{"formula": "L12-ordered NiPt3", "xc": "DFT (r2SCAN)", "direction-averaged coefficient of linear thermal expansion (CLTE) at room temperature [10⁻⁶/K]": 11.5, "linear thermal expansivity α averaged over the range 300–1000 K [10⁻⁶/K]": 12.0, "fully quasi-harmonic thermal expansion coefficient at room temperature [10⁻⁶/K]": 13.0, "electronic contribution to the thermal expansion coefficient [10⁻⁶/K]": 0.2, "Gruneisen constant at room temperature": 2.97, "(∂P/∂T)_V at room temperature [MPa/K]": 8.6}
{"formula": "Ac3MnRe2N8", "sg": "P-3m1, No. 164", "xc": "DFT (r2SCAN)", "electronic DOS at the Fermi energy [per eV per atom]": 0.17}